RbCdNiCl6 (space group C2); r2SCAN+U+rVV10; valence-band separation Ev1 − Ev2 within the VBM spin channel: 0.00 eV
AgCuAsO4 (space group I-4); r²SCAN; valence-band separation Ev1 − Ev2 within the VBM spin channel: 0.01 eV
TlCeCr2O8 (space group C2/m); r2SCAN+U; valence-band separation Ev1 − Ev2 within the VBM spin channel: 2.48 eV; energy spacing ΔE between the α- and β-spin valence-band tops: 2.48 eV
KMnNpO6 (space group P312); r²SCAN; valence-band separation Ev1 − Ev2 within the VBM spin channel: 0.02 eV
K2MnCl4·2H2O (space group I-42m); r2SCAN+U; valence-band separation Ev1 − Ev2 within the VBM spin channel: 0.49 eV
Li2PaIrO6 (space group R-3); r²SCAN; valence-band separation Ev1 − Ev2 within the VBM spin channel: 0.26 eV
CsRb2CrF6 (space group P-1); r2SCAN+U; valence-band separation Ev1 − Ev2 within the VBM spin channel: 0.00 eV; energy spacing ΔE between the α- and β-spin valence-band tops: 2.19 eV
RaAmO3 (space group R-3c); r²SCAN; valence-band separation Ev1 − Ev2 within the VBM spin channel: 0.00 eV
Na3Ni2FeO6 (space group C2/m); r2SCAN+U; valence-band separation Ev1 − Ev2 within the VBM spin channel: 0.04 eV
RbFeHfS3 (space group P-1); r²SCAN; valence-band separation Ev1 − Ev2 within the VBM spin channel: 0.18 eV
Cs3RbMn2Cl8 (space group P-3m1); r2SCAN+U+rVV10; valence-band separation Ev1 − Ev2 within the VBM spin channel: 0.00 eV
KMn6(P3O10)(P2O7)2 (space group P2_1/m); r2SCAN+U; valence-band separation Ev1 − Ev2 within the VBM spin channel: 0.00 eV
copper(II) niobate (space group C2/m); r²SCAN; valence-band separation Ev1 − Ev2 within the VBM spin channel: 0.33 eV
Na3La2PuS6 (space group C2/m); r2SCAN+rVV10; valence-band separation Ev1 − Ev2 within the VBM spin channel: 0.13 eV; energy spacing ΔE between the α- and β-spin valence-band tops: 1.55 eV
Sr2Rh3O8 (space group C2/m); r²SCAN; valence-band separation Ev1 − Ev2 within the VBM spin channel: 0.06 eV
kusachiite (bismuth cuprate); r²SCAN; valence-band separation Ev1 − Ev2 within the VBM spin channel: 0.10 eV
NaTl3Mn2Cl8 (space group P-3m1); r2SCAN+U+rVV10; valence-band separation Ev1 − Ev2 within the VBM spin channel: 0.01 eV
Li2AgNiF6 (space group P1); r2SCAN+U; valence-band separation Ev1 − Ev2 within the VBM spin channel: 0.80 eV; energy spacing ΔE between the α- and β-spin valence-band tops: 0.28 eV
Na5OsO6 (space group C2/m); r²SCAN; valence-band separation Ev1 − Ev2 within the VBM spin channel: 1.25 eV
NiSnCl6 (space group P-31c); r2SCAN+U+rVV10; valence-band separation Ev1 − Ev2 within the VBM spin channel: 0.00 eV
Gd3O4Cl (space group Cmcm); r²SCAN; valence-band separation Ev1 − Ev2 within the VBM spin channel: 0.00 eV
Cr4OF11 (space group C2); r2SCAN+U; valence-band separation Ev1 − Ev2 within the VBM spin channel: 0.25 eV; energy spacing ΔE between the α- and β-spin valence-band tops: 2.03 eV